First-principles data

We ran HSE06 on Hg3Se2Cl2 (space group I213, #199) (in the Hg3Te2Cl2 lattice) and found that its calculated bandgap is 2.87 eV. As measured, unstrained Hg3Se2Cl2 (I213) has a band gap of 3.2 eV.

We ran r²SCAN with HSE06 band edges on O on P's site in Ca4GeP4 (space group P42/nmc) and found that its E(0/+) - E_VBM is 0.59 eV, its E_CBM - E(0/+) is 0.22 eV, its E(-/0) - E_VBM is 0.71 eV and its E_CBM - E(-/0) is 0.10 eV.

We ran MS2 on calcite-type GaBO3 (space group R-3c) and found that its calculated bandgap is 4.50 eV.

We ran r2SCAN on Sr3CuIrO6 (space group C2/c) (at 600 K) and found that its lattice thermal conductivity along the a axis is 2.8 W/mK, its κ_lat (b axis) is 2.0 W/mK and its lattice thermal conductivity along the c axis is 2.7 W/mK.

We ran r2SCAN on Mg2CdZnO4 (space group I-42m, #121) and found that its NLO coefficient d_powder is 4.63 pm/V, its largest nonlinear optical coefficient d with fundamental and second harmonic polarised in the same direction is 6.33 pm/V and its nonlinear optical Miller delta δ_M is 0.239 pm/V.

We ran r2SCAN on La3Mg5Ag2 (space group P4/mbm, #127) and found that its electric field gradient V_zz at Ag is -3.64 ×10²¹ V/m² and its electric field gradient asymmetry η at the silver nucleus is 0.64.

When conduction electrons in KSn2Cl5 (space group I4/mcm, #140) is calculated with r²SCAN + spin-orbit coupling, the (PF/τ)_max (300 K, abs(S) ≥ 100 μV/K) is 7.6 ×10¹⁰ W/(m K² s).

When hexagonal NbN (10-11) on rhombohedral MoS2 (0001) is calculated with r²SCAN+rVV10 (remark: this method failed a lab check: work of separation), the W_sep is 1.78 J/m².